r2SCAN+D3(BJ) gives Ge7C (Amm2) a volume of the conventional unit cell of 316.6 Å³ and a number of atoms in the cell of 16.
r2SCAN gives Cr3ReB2 (Pmc21) a volume of the conventional unit cell (12 atoms) of 118.9 Å³.
rev-vdW-DF2 gives Sn2TiS3Te3 (P3m1) (remark: doubtful: two programs disagree under rev-vdW-DF2) a volume of the conventional unit cell (9 atoms) of 231.5 Å³ and a volume per atom of 25.72 Å³.
r2SCAN predicts that CaY2Au2AgIn3 (Amm2) has a volume of the conventional unit cell (Z = 2) of 415.0 Å³ and a volume per atom of 23.06 Å³.
MS-PBEl gives MgAs2O6 (P-31m) a volume of the conventional unit cell (9 atoms) of 93.16 Å³ and a volume per atom of 10.35 Å³.
PBEsol gives LiFePO4 (lithium iron phosphate) (Pnma) (remark: not the ground state) a volume of the conventional unit cell of 286.2 Å³ and a number of atoms in the cell of 28.
AM05 predicts that La3Ge (Pm-3m) has a volume of the conventional unit cell of 111.0 Å³ and a number of atoms in the cell of 4.
MACE-MPA-0 (machine-learned potential) gives NiAl4 (R-3m) a volume of the conventional unit cell (hexagonal axes, 15 atoms) of 223.1 Å³.
PET-OMat-S (machine-learned potential) gives Co3Ni2 (P-3m1) a volume of the conventional unit cell (Z = 2) of 107.9 Å³.
MACE-MPA-0 (machine-learned potential) gives La2CdMoO6 (R-3) a volume of the conventional unit cell (hexagonal axes, 30 atoms) of 430.1 Å³ and a volume per atom of 14.34 Å³.
PBEsol predicts that KYS2 (R-3m) has a volume of the conventional unit cell (hexagonal axes, Z = 3) of 300.4 Å³ and a volume per atom of 25.04 Å³.
PBEsol gives TiTa2Si2 (P4/mbm) a volume of the conventional unit cell of 151.8 Å³ and a number of atoms in the cell of 10.
r2SCAN+rVV10 predicts that LaBiPdS5 (P21/c) has a volume of the conventional unit cell of 777.6 Å³ and a number of formula units Z of 4.
r2SCAN predicts that Ni12GaSb3 (P4/mmm) has a volume of the conventional unit cell (Z = 1) of 194.9 Å³ and a volume per atom of 12.18 Å³.
WC predicts that Cd2Hg2SSe3 (P3m1) has a volume of the conventional unit cell (8 atoms) of 221.8 Å³.
Stillinger-Weber (force field) gives Cd2ZnS3 (C2) a volume of the conventional unit cell (Z = 4) of 553.3 Å³ and a volume per atom of 23.05 Å³.